[r²SCAN+SOC] TiVInC (P6̄m2, hexagonal): conventional cell volume = 112.9 Å³, number of formula units Z = 2, volume per atom = 14.12 Å³
[DFT (r2SCAN)] Mg3Cu4Al2 (C2/m): conventional cell volume = 290.2 Å³, number of atoms in the cell = 18, volume per atom = 16.12 Å³
[DFT (PBE)] FeRh₄SnGe₂ (Pbam, orthorhombic): conventional cell volume (16 atoms) = 242.6 Å³, volume per atom = 15.16 Å³
[DFT (PBEsol)] zinc-blende CdSe (F4̄3m, cubic): conventional cell volume = 224.9 Å³, number of atoms in the cell = 8, volume per atom = 28.12 Å³